Compound & Space group & System & Functional & Remark & Activation barrier E$_{a}$ for dissociative adsorption of H$_{2}$(g) calculated with the r2SCAN functional [eV] & r²SCAN co-adsorption energy of adjacent H$_{2}$ fragments [eV] & r2SCAN transition-state energy for H$_{2}$ dissociation [eV] \\
\hline
AlAg$_{5}$ & #189 & (0001) surface & r2SCAN & on the Ag side of (0001), next to Ag & 1.067 & 0.46 & 1.07 \\
P$_{2}$S$_{7}$ & #14 & (010) surface & r2SCAN & on (010), next to P and S & 1.557 & 0.76 & 1.56 \\